First-principles data

- HfMoCr4 [F-43m], Na substituting for Hf, 1 in 4: GGA-PBEsol average DOS within approximately ±0.4 eV of the Fermi level 0.845 states/eV per atom